Task: estimate the GGA-PBEsol result for CuPt-ordered InGaAs2 in R3m.
Answer: unit-cell volume (hexagonal axes) 305.6 Å³ and number of formula units Z 3

Q: What does r²SCAN give for Al<sub>3</sub>V<sub>7</sub> in No. 87?
A: The volume of the conventional unit cell (Z = 4) is 572.4 Å³.

Q: What does r²SCAN give for Sn<sub>3</sub>Mg<sub>3</sub>S<sub>2</sub>Se<sub>4</sub> in No. 164?
A: The cell volume (Z = 1) is 275.1 Å³ and the volume per atom is 22.93 Å³.

Task: estimate the optB88-vdW result for MoTaS<sub>4</sub> in No. 187.
Answer: cell volume (Z = 1) 114.5 Å³

Q: What does GGA-PBE give for ordered PbS<sub>0.5</sub>Se<sub>0.5</sub> in No. 166?
A: The cell volume V (hexagonal axes, 12 atoms) is 347.2 Å³.

Task: estimate the r²SCAN result for ordered CuInTe<sub>0.5</sub>S<sub>1.5</sub> in No. 5.
Answer: volume of the conventional unit cell (16 atoms) 371.8 Å³ and volume per atom 23.24 Å³

Task: estimate the r2SCAN+SOC result for Mo<sub>3</sub>Ta<sub>5</sub> in No. 25.
Answer: unit cell volume (Z = 1) 136.0 Å³ and volume per atom 17.00 Å³

Q: What does r²SCAN give for Cs3AlH4I2 in C2?
A: The unit cell volume (Z = 2) is 644.4 Å³ and the volume per atom is 32.22 Å³.

Task: estimate the GGA-PBEsol result for Ga<sub>2</sub>Cu<sub>4</sub>AuAgTe<sub>8</sub> in No. 44.
Answer: volume of the conventional unit cell 854.5 Å³ and number of formula units Z 2

Q: What does GGA-PBEsol give for Cu<sub>2</sub>LaCaSi<sub>4</sub> in No. 38?
A: The cell volume is 283.1 Å³ and the number of atoms in the cell is 16.

Task: estimate the GGA-PBEsol result for BiBa<sub>2</sub>TlO<sub>6</sub> in No. 225.
Answer: unit-cell volume (Z = 4) 630.0 Å³

Task: estimate the GGA-PBEsol result for NiCo<sub>2</sub>Si<sub>6</sub> in No. 71.
Answer: unit cell volume (Z = 2) 226.5 Å³ and volume per atom 12.58 Å³

Task: estimate the r2SCAN+U result for Mn11O16 in P2.
Answer: unit cell volume 305.9 Å³ and number of atoms in the cell 27

Q: What does PET-OMat-S (machine-learned potential) give for Ag<sub>4</sub>Pt<sub>5</sub>Ti<sub>3</sub> in No. 8?
A: The unit cell volume (Z = 2) is 396.5 Å³.

Q: What does GGA-PBE give for BAl<sub>5</sub>N<sub>6</sub> in No. 155?
A: The unit cell volume (hexagonal axes) is 354.2 Å³, the number of formula units Z is 3 and the volume per atom is 9.839 Å³.

Q: What does r²SCAN give for K4HfO4 in P-1?
A: The unit-cell volume (Z = 2) is 364.5 Å³.